formula, space group, case, functional, maximum phase-matched d_eff at 1064 nm [pm/V], phase-matched figure of merit d_eff²/n³ at 1064 nm [pm²/V²], d_powder(1064 nm) [pm/V], largest second-harmonic d coefficient for all-parallel polarisations at a fundamental wavelength of 1064 nm [pm/V]
RbIO3 (rubidium iodate), #160, wavelength: 1064, "at 1064 nm, r2SCAN carried to HSE06's gap by Miller's rule", 6.58, 7.204, 7.47, 10.03